Calculated properties

With r2SCAN+rVV10, we obtain for C17H13NO (P-1) an avg. Bader vol. (C) of 10.2 Å³, an avg. Bader vol. (H) of 6.3 Å³, an avg. Bader vol. (O) of 18.4 Å³ and an avg. Bader vol. (N) of 15.9 Å³. Calculations on aluminum titanium oxide (Al4TiO8) (C2/m) with DFT-r2SCAN yield an avg. Bader vol. (Al) of 3.4 Å³, an avg. Bader vol. (Ti) of 6.7 Å³ and an avg. Bader vol. (O) of 14.0 Å³. Calculations on TiGaGe (Cmcm) with DFT-r2SCAN yield an avg. Bader vol. (Ti) of 10.9 Å³, an avg. Bader vol. (Ga) of 16.9 Å³ and an avg. Bader vol. (Ge) of 19.7 Å³. Calculations on barium strontium uranium oxide (Ba2SrUO6) (Fm-3m) with DFT-r2SCAN yield an avg. Bader vol. (Ba) of 26.2 Å³, an avg. Bader vol. (Sr) of 15.1 Å³, an avg. Bader vol. (U) of 13.7 Å³ and an avg. Bader vol. (O) of 16.0 Å³. With DFT-r2SCAN, we obtain for YHfAl4 intermetallic (F-43m) an avg. Bader vol. (Y) of 15.8 Å³, an avg. Bader vol. (Hf) of 19.4 Å³ and an avg. Bader vol. (Al) of 19.1 Å³. With r2SCAN+rVV10, we obtain for C8H5FeNO2S (P-1) an avg. Bader vol. (N) of 21.3 Å³, an avg. Bader vol. (H) of 6.2 Å³, an avg. Bader vol. (Fe) of 9.1 Å³, an avg. Bader vol. (C) of 10.1 Å³, an avg. Bader vol. (O) of 19.9 Å³ and an avg. Bader vol. (S) of 27.0 Å³. With DFT-r2SCAN, we obtain for La3Ni3Sn intermetallic (P63/m) an avg. Bader vol. (La) of 26.2 Å³, an avg. Bader vol. (Ni) of 15.9 Å³ and an avg. Bader vol. (Sn) of 45.5 Å³. Calculations on copper tantalum germanide (Cu2TaGe) (P4/mmm) with DFT-r2SCAN yield an avg. Bader vol. (Cu) of 12.7 Å³, an avg. Bader vol. (Ta) of 14.2 Å³ and an avg. Bader vol. (Ge) of 16.2 Å³. With r2SCAN+rVV10, we obtain for potassium thallium sulfide (K2Tl2S3) (C2/m) an avg. Bader vol. (K) of 21.9 Å³, an avg. Bader vol. (Tl) of 30.7 Å³ and an avg. Bader vol. (S) of 34.5 Å³. Calculations on CaSc5Bi6 intermetallic (C2/m) with r2SCAN+rVV10 yield an avg. Bader vol. (Ca) of 14.3 Å³, an avg. Bader vol. (Sc) of 12.9 Å³ and an avg. Bader vol. (Bi) of 42.3 Å³. Calculations on Zr2CoNi9 intermetallic (P4/mmm) with DFT-r2SCAN yield an avg. Bader vol. (Zr) of 11.9 Å³, an avg. Bader vol. (Co) of 10.7 Å³ and an avg. Bader vol. (Ni) of 12.3 Å³. With DFT-r2SCAN, we obtain for zirconium iridium bismuth arsenide (Zr2Ir2BiAs) (Pm) an avg. Bader vol. (Zr) of 14.5 Å³, an avg. Bader vol. (Ir) of 24.4 Å³, an avg. Bader vol. (Bi) of 25.4 Å³ and an avg. Bader vol. (As) of 21.4 Å³. With DFT-r2SCAN, we obtain for NdIr5 intermetallic (P6/mmm) an avg. Bader vol. (Nd) of 17.6 Å³ and an avg. Bader vol. (Ir) of 17.5 Å³. Calculations on K2MgPuSe4 (P2/m) with r2SCAN+rVV10 yield an avg. Bader vol. (K) of 21.2 Å³, an avg. Bader vol. (Mg) of 6.5 Å³, an avg. Bader vol. (Pu) of 20.0 Å³ and an avg. Bader vol. (Se) of 37.9 Å³. With DFT-r2SCAN, we obtain for CsScC2O6 (C2/c) an avg. Bader vol. (Cs) of 33.8 Å³, an avg. Bader vol. (Sc) of 8.6 Å³, an avg. Bader vol. (C) of 3.1 Å³ and an avg. Bader vol. (O) of 15.7 Å³. With DFT-r2SCAN, we obtain for V5CAs3 (P63/mcm) an avg. Bader vol. (V) of 9.7 Å³, an avg. Bader vol. (C) of 10.1 Å³ and an avg. Bader vol. (As) of 18.8 Å³. With DFT-r2SCAN, we obtain for Bi7Ba10Sb3O30 (P-1) an avg. Bader vol. (Ba) of 23.6 Å³, an avg. Bader vol. (Bi) of 15.2 Å³, an avg. Bader vol. (Sb) of 9.1 Å³ and an avg. Bader vol. (O) of 14.4 Å³. Calculations on V3OF11 (Pc) with r2SCAN+U+rVV10 yield an avg. Bader vol. (V) of 6.5 Å³, an avg. Bader vol. (O) of 13.3 Å³ and an avg. Bader vol. (F) of 13.5 Å³. Calculations on C16H9ClF3N3O2 (Pc) with r2SCAN+rVV10 yield an avg. Bader vol. (C) of 9.3 Å³, an avg. Bader vol. (H) of 6.0 Å³, an avg. Bader vol. (O) of 15.0 Å³, an avg. Bader vol. (N) of 14.8 Å³, an avg. Bader vol. (Cl) of 31.0 Å³ and an avg. Bader vol. (F) of 15.3 Å³. With DFT-r2SCAN, we obtain for InSc4SbN2 (P-6m2) an avg. Bader vol. (Sc) of 10.9 Å³, an avg. Bader vol. (In) of 31.9 Å³, an avg. Bader vol. (Sb) of 30.0 Å³ and an avg. Bader vol. (N) of 15.3 Å³. Calculations on LaCu4Ga intermetallic (Cmmm) with DFT-r2SCAN yield an avg. Bader vol. (La) of 21.1 Å³, an avg. Bader vol. (Cu) of 14.7 Å³ and an avg. Bader vol. (Ga) of 16.9 Å³. Calculations on RhPt6Cu intermetallic (C2/m) with DFT-r2SCAN yield an avg. Bader vol. (Rh) of 13.4 Å³, an avg. Bader vol. (Pt) of 15.7 Å³ and an avg. Bader vol. (Cu) of 10.0 Å³. With DFT-r2SCAN, we obtain for ScZr3Zn8 intermetallic (R3m) an avg. Bader vol. (Sc) of 12.3 Å³, an avg. Bader vol. (Zr) of 17.3 Å³ and an avg. Bader vol. (Zn) of 16.9 Å³. With DFT-r2SCAN, we obtain for RhZn intermetallic (C2/m) an avg. Bader vol. (Rh) of 16.0 Å³ and an avg. Bader vol. (Zn) of 11.1 Å³.